Calculated properties

Q: What does r2SCAN+rVV10 give for amorphous germanium-arsenic-selenium (47 at.% Ge, 16 at.% As and 37 at.% Se) (remark: a learned potential made the glass; this method failed its lab check; its conductivities tend to be low)?
A: The AF thermal conductivity at 600 K is 0.218 W/(m·K).

Q: What does r2SCAN+rVV10 give for amorphous La-Zr-Ge-O (cation ratio La:Zr:Ge = 51:42:7) (remark: a learned potential made the glass; this method failed its lab check; its conductivities tend to be low)?
A: The AF thermal conductivity at 100 K is 0.420 W/(m·K), the AF thermal conductivity at 150 K is 0.564 W/(m·K), the AF thermal conductivity at 200 K is 0.662 W/(m·K), the AF thermal conductivity at 250 K is 0.729 W/(m·K), the AF thermal conductivity at 400 K is 0.829 W/(m·K) and the AF thermal conductivity at 500 K is 0.858 W/(m·K).

Q: What does r2SCAN+rVV10 give for amorphous Al-Hf-O (cation ratio Al:Hf = 68:32) (remark: a learned potential made the glass; this method failed its lab check; its conductivities tend to be low)?
A: The AF thermal conductivity at 600 K is 1.26 W/(m·K).

Q: What does r2SCAN+rVV10 give for amorphous germanium-antimony-tellurium-selenium (14 at.% Ge, 20 at.% Sb, 16 at.% Te and 50 at.% Se) (remark: a learned potential made the glass; this method failed its lab check; its conductivities tend to be low)?
A: The AF thermal conductivity at 600 K is 0.139 W/(m·K).

Task: estimate the r2SCAN+rVV10 result for amorphous Si33.2Mg2.9O53N10.9 (remark: a learned potential made the glass; this method failed its lab check; its conductivities tend to be low).
Answer: AF thermal conductivity at 600 K 1.20 W/(m·K)

Task: estimate the r2SCAN+rVV10 result for amorphous boron-carbon-nitrogen (26 at.% B, 48 at.% C and 26 at.% N, mass density 3.254 g cm⁻³) (remark: a learned potential made the glass; the glass is under strong stress; this method failed its lab check; its conductivities tend to be low).
Answer: AF thermal conductivity at 600 K 3.36 W/(m·K)

Task: estimate the r2SCAN+rVV10 result for amorphous Al62Ba20Si18 oxynitride with 34% N (remark: a learned potential made the glass; this method failed its lab check; its conductivities tend to be low).
Answer: AF thermal conductivity at 600 K 1.05 W/(m·K)

Task: estimate the r2SCAN+rVV10 result for amorphous Sn-Al-In-O (cation ratio Sn:Al:In = 56:39:5) (remark: a learned potential made the glass; this method failed its lab check; its conductivities tend to be low).
Answer: AF thermal conductivity at 600 K 1.03 W/(m·K)

Q: What does r2SCAN+rVV10 give for amorphous (Al0.67Sc0.33)2O3 (remark: a learned potential made the glass; this method failed its lab check; its conductivities tend to be low)?
A: The AF thermal conductivity at 100 K is 0.555 W/(m·K), the AF thermal conductivity at 150 K is 0.866 W/(m·K), the AF thermal conductivity at 200 K is 1.10 W/(m·K), the AF thermal conductivity at 250 K is 1.27 W/(m·K), the AF thermal conductivity at 400 K is 1.55 W/(m·K) and the AF thermal conductivity at 500 K is 1.64 W/(m·K).

Task: estimate the r2SCAN+rVV10 result for amorphous germanium-antimony-selenium (31 at.% Ge, 16 at.% Sb and 53 at.% Se) (remark: a learned potential made the glass; this method failed its lab check; its conductivities tend to be low).
Answer: AF thermal conductivity at 600 K 0.184 W/(m·K)

Q: What does r2SCAN+rVV10 give for amorphous antimony-tellurium-selenium (12 at.% Sb, 49 at.% Te and 39 at.% Se) (remark: a learned potential made the glass; this method failed its lab check; its conductivities tend to be low)?
A: The AF thermal conductivity at 600 K is 0.144 W/(m·K).

Q: What does r2SCAN+rVV10 give for amorphous Al54Y32Sr14 oxynitride with 12% N (remark: a learned potential made the glass; this method failed its lab check; its conductivities tend to be low)?
A: The AF thermal conductivity at 100 K is 0.425 W/(m·K), the AF thermal conductivity at 150 K is 0.595 W/(m·K), the AF thermal conductivity at 200 K is 0.717 W/(m·K), the AF thermal conductivity at 250 K is 0.805 W/(m·K), the AF thermal conductivity at 400 K is 0.947 W/(m·K) and the AF thermal conductivity at 500 K is 0.992 W/(m·K).

Q: What does r2SCAN+rVV10 give for amorphous Hf91La9 oxide (remark: a learned potential made the glass; this method failed its lab check; its conductivities tend to be low)?
A: The AF thermal conductivity at 100 K is 0.415 W/(m·K), the AF thermal conductivity at 150 K is 0.570 W/(m·K), the AF thermal conductivity at 200 K is 0.688 W/(m·K), the AF thermal conductivity at 250 K is 0.774 W/(m·K), the AF thermal conductivity at 400 K is 0.912 W/(m·K) and the AF thermal conductivity at 500 K is 0.954 W/(m·K).

Q: What does r2SCAN+rVV10 give for amorphous germanium-arsenic-selenium (5 at.% Ge, 36 at.% As and 59 at.% Se) (remark: a learned potential made the glass; this method failed its lab check; its conductivities tend to be low)?
A: The AF thermal conductivity at 100 K is 0.128 W/(m·K), the AF thermal conductivity at 150 K is 0.137 W/(m·K), the AF thermal conductivity at 200 K is 0.141 W/(m·K), the AF thermal conductivity at 250 K is 0.143 W/(m·K), the AF thermal conductivity at 400 K is 0.145 W/(m·K) and the AF thermal conductivity at 500 K is 0.146 W/(m·K).

Task: estimate the r2SCAN+rVV10 result for amorphous In71Al22Zn7 oxide (remark: a learned potential made the glass; this method failed its lab check; its conductivities tend to be low).
Answer: AF thermal conductivity at 100 K 0.422 W/(m·K), AF thermal conductivity at 150 K 0.562 W/(m·K), AF thermal conductivity at 200 K 0.661 W/(m·K), AF thermal conductivity at 250 K 0.730 W/(m·K), AF thermal conductivity at 400 K 0.836 W/(m·K) and AF thermal conductivity at 500 K 0.868 W/(m·K)

Q: What does r2SCAN+rVV10 give for amorphous Al51Mg29Y20 oxynitride with 23% N (remark: a learned potential made the glass; this method failed its lab check; its conductivities tend to be low)?
A: The AF thermal conductivity at 100 K is 0.480 W/(m·K), the AF thermal conductivity at 150 K is 0.726 W/(m·K), the AF thermal conductivity at 200 K is 0.904 W/(m·K), the AF thermal conductivity at 250 K is 1.03 W/(m·K), the AF thermal conductivity at 400 K is 1.24 W/(m·K) and the AF thermal conductivity at 500 K is 1.30 W/(m·K).

Q: What does r2SCAN+rVV10 give for amorphous germanium-tellurium-selenium (24 at.% Ge, 21 at.% Te and 55 at.% Se) (remark: a learned potential made the glass; this method failed its lab check; its conductivities tend to be low)?
A: The AF thermal conductivity at 600 K is 0.132 W/(m·K).

Task: estimate the r2SCAN+rVV10 result for amorphous germanium-antimony-selenium (29 at.% Ge, 38 at.% Sb and 33 at.% Se) (remark: a learned potential made the glass; this method failed its lab check; its conductivities tend to be low).
Answer: AF thermal conductivity at 600 K 0.167 W/(m·K)

Task: estimate the r2SCAN+rVV10 result for amorphous Zr-Al-Sc-O (cation ratio Zr:Al:Sc = 54:23:23) (remark: a learned potential made the glass; this method failed its lab check; its conductivities tend to be low).
Answer: AF thermal conductivity at 600 K 1.33 W/(m·K)

Q: What does r2SCAN+rVV10 give for amorphous germanium-arsenic-antimony-selenium (23 at.% Ge, 18 at.% As, 18 at.% Sb and 41 at.% Se) (remark: a learned potential made the glass; this method failed its lab check; its conductivities tend to be low)?
A: The AF thermal conductivity at 100 K is 0.140 W/(m·K), the AF thermal conductivity at 150 K is 0.149 W/(m·K), the AF thermal conductivity at 200 K is 0.153 W/(m·K), the AF thermal conductivity at 250 K is 0.154 W/(m·K), the AF thermal conductivity at 400 K is 0.156 W/(m·K) and the AF thermal conductivity at 500 K is 0.157 W/(m·K).

Task: estimate the r2SCAN+rVV10 result for amorphous Ta-Si-Ti-O (cation ratio Ta:Si:Ti = 72:21:7) (remark: a learned potential made the glass; this method failed its lab check; its conductivities tend to be low).
Answer: AF thermal conductivity at 600 K 0.740 W/(m·K)

Task: estimate the r2SCAN+rVV10 result for amorphous germanium-tellurium-selenium (23 at.% Ge, 48 at.% Te and 29 at.% Se) (remark: a learned potential made the glass; this method failed its lab check; its conductivities tend to be low).
Answer: AF thermal conductivity at 100 K 0.115 W/(m·K), AF thermal conductivity at 150 K 0.120 W/(m·K), AF thermal conductivity at 200 K 0.122 W/(m·K), AF thermal conductivity at 250 K 0.123 W/(m·K), AF thermal conductivity at 400 K 0.124 W/(m·K) and AF thermal conductivity at 500 K 0.124 W/(m·K)

Task: estimate the r2SCAN+rVV10 result for amorphous Ge28Sb16Te29Se27 (remark: a learned potential made the glass; this method failed its lab check; its conductivities tend to be low).
Answer: AF thermal conductivity at 100 K 0.138 W/(m·K), AF thermal conductivity at 150 K 0.145 W/(m·K), AF thermal conductivity at 200 K 0.148 W/(m·K), AF thermal conductivity at 250 K 0.149 W/(m·K), AF thermal conductivity at 400 K 0.150 W/(m·K) and AF thermal conductivity at 500 K 0.151 W/(m·K)

Q: What does r2SCAN+rVV10 give for amorphous ITO (In:Sn = 83:17) (remark: a learned potential made the glass; this method failed its lab check; its conductivities tend to be low)?
A: The AF thermal conductivity at 600 K is 0.906 W/(m·K).